Computed values

r2SCAN predicts that rhombohedral Li7NbO6 in R3, #146 has a band edge's slope at 300 K (valence edge at a fixed lattice) of 0.44 meV/K, a band edge's zero point shift (valence edge at a fixed lattice) of 369 meV and a band edge's shift at 300 K (valence edge at a fixed lattice) of 435 meV. r2SCAN gives zinc-blende cadmium sulphide in F-43m, #216 a band edge's slope at 300 K (conduction edge at a fixed lattice) of -0.21 meV/K, a band edge's zero point shift (conduction edge at a fixed lattice) of -34 meV and a band edge's shift at 300 K (conduction edge at a fixed lattice) of -82 meV. r2SCAN gives tetragonal AgZn2AlS4 in I-42m, #121 a band edge's slope at 300 K (conduction edge at a fixed lattice) of -0.20 meV/K, a band edge's zero point shift (conduction edge at a fixed lattice) of -49 meV and a band edge's shift at 300 K (conduction edge at a fixed lattice) of -86 meV. r2SCAN predicts that clausthalite (lead selenide) has a band edge's slope at 300 K (valence edge at a fixed lattice) of -0.06 meV/K, a band edge's zero point shift (valence edge at a fixed lattice) of 8 meV and a band edge's shift at 300 K (valence edge at a fixed lattice) of -9 meV.